We ran PET-OMat-S+D3(BJ) (machine-learned potential) on Al3 Ga3 S3 Se2 Te1 (P31m) (biaxially strained by -1% in the (0001) plane) and found that its lowest optical-branch frequency at the BZ center (negative for an imaginary mode) is 61.68 1/cm.

When electrons as charge carriers in Ba1 F8 Sc2 (C2/m) is calculated with HSE06 + SOC (remark: The electrons are so heavy that they may hop rather than move in bands, which the calculation assumes), the thermopower S with 1e+18 carriers/cm³ at 900 K is -850 uV/K, the thermopower S with 1e+19 carriers/cm³ at 900 K is -652 uV/K, the thermopower S with 1e+20 carriers/cm³ at 900 K is -453 uV/K and the thermopower S with 1e+21 carriers/cm³ at 900 K is -255 uV/K.

When Ge2 La2 N1 Sc2 (I4/mmm) is calculated with HSE06, the DOS within ~0.2 eV of EF is 0.596 states/eV per atom, the Hill shear modulus is 58.79 GPa, the Young's modulus (Voigt–Reuss–Hill average) is 143.7 GPa, the C11 is 183.5 GPa, the C12 is 62.33 GPa and the C13 is 32.73 GPa.

We ran PET-MAD-S 1.6 (machine-learned potential) on Al1 Pd3 (Pm-3m) and found that its heat of formation is -0.63 eV atom⁻¹.

When Sc7Pd2Se2 (Imm2) is calculated with r²SCAN, the interband ε2 at 3 eV is 7.8 and the interband ε2 at 5 eV is 6.9.

We ran r²SCAN on VNiRuGe (I-4m2) and found that its bare intraband plasma frequency ħω_p is 2.28 eV, its lowest bare plasma energy over all polarisations is 2.08 eV, its lowest plasmon frequency is 17.31 eV, its solar absorptance of an opaque sample is 41 %, its visible light transmission (VLT) through a 10 nm film is 14 % and its spectral width of the indefinite-permittivity range is 0.00 eV.

We ran r²SCAN+DMFT at 600 K, paramagnetic on Ti3SnO8 (P2) and found that its largest DMFT instantaneous on-site magnetic moment (z component) is 1.13 Bohr magnetons and its largest screened local moment along one axis from paramagnetic DMFT is 0.03 Bohr magnetons.

When C13H12N2O3 (P-1) is calculated with r²SCAN+rVV10, the n(N 2p) per atom summed over filled states is 3.5 and the VBM-referenced center of mass of the occupied N 2p partial DOS is -4.94 eV.

We ran r²SCAN+rVV10 shifted to the HSE06 gap on Ca1 Sr2 Te3 (P-3m1) and found that its calculated absorption onset relative to the band gap is 0.94 eV, its direct absorption onset at α = 10 μm⁻¹ is 3.40 eV, its coefficient of direct absorption for 589 nm light is 0.00 per μm and its ideal solar cell efficiency η (thickness L = 0.5 μm, direct absorption) is 1.5 %.

When a (11-20)-oriented surface of Mo1 N4 W1 Zn2 (P-6m2) (film 5.8 angstroms in thickness) is calculated with HSE06 (remark: doubtful: the run may have ended in a false, metastable or unconverged electronic or spin state), the work function φ is 3.92 eV.

When Au2 Ge2 La1 (I4/mmm) is calculated with PBE0, the Debye temperature θD is 245 K.

When the (112) surface of HfPtSi (Pnma) is calculated with LDA, the specific surface energy is 2.29 J/m^2.